Computed values

Cu<sub>3</sub>O<sub>5</sub>Si (space group C2); r²SCAN; total magnetic moment: 0.00 μB/formula unit
Ge<sub>7</sub>Ir<sub>3</sub> (space group Im-3m); PBEsol; total magnetic moment: 0.00 μB/formula unit
MnO<sub>4</sub>Ti (space group I4<sub>1</sub>md); PBE; total magnetic moment: 0.00 μB/formula unit
BiNS<sub>2</sub>U<sub>2</sub> (space group P-4m2); r²SCAN (remark: another spin order may be lower); total magnetic moment: 5.64 μB/formula unit
As<sub>2</sub>Ba<sub>2</sub>FeO<sub>8</sub> (space group C2/m); r²SCAN; total magnetic moment: 0.00 μB/formula unit
SnTeTh (space group P4/nmm); r2SCAN+rVV10; total magnetic moment: 0.00 μB/formula unit
Cr<sub>4</sub>FeNaSe<sub>8</sub> (space group F-43m); r²SCAN; total magnetic moment: 7.0 μB/formula unit
CaCrO<sub>4</sub>Sm (space group Cmc2<sub>1</sub>); r2SCAN+U (remark: 4f moments left out); total magnetic moment: 0.00 μB/formula unit
Co<sub>5</sub>Ga<sub>2</sub>La<sub>2</sub> (space group R-3m); r²SCAN; total magnetic moment: 2.32 μB/formula unit
tantalum triselenide (space group P2<sub>1</sub>/m); r2SCAN+D4; total magnetic moment: 0.00 μB/formula unit
Sc2Si (space group Pnma); r²SCAN; total magnetic moment: 1.82 μB/formula unit
AgCuMn<sub>4</sub>Pt<sub>2</sub> (space group C222); HISS (remark: not the ground state); total magnetic moment: 18.44 μB/formula unit
vanadium monohydride (space group Cccm); r²SCAN; total magnetic moment: 0.00 μB/formula unit
CaIr<sub>2</sub>O<sub>5</sub> (space group Pnma); r²SCAN (remark: the magnetic order is undecided); total magnetic moment: 0.00 μB/formula unit
ZrCuSiAs-type AsLaOZn; r2SCANh; total magnetic moment: 0.00 μB/formula unit
BaCu<sub>3</sub>O<sub>4</sub> (space group Cmmm); PBEsol; total magnetic moment: 0.47 μB/formula unit